First-principles data

r2SCAN meta-GGA predicts that BAlN₂ in P3m1 (remark: doubtful: it includes the strain energy of another functional's geometry) has an energy relative to the C2 structure of 139.4 meV/atom.